Simulation summary

According to r2SCAN+U, Ag3V2F14 (space group R-3, #148) (remark: the magnetic order is undecided) has a magnetization M of 0.05 μB per atom.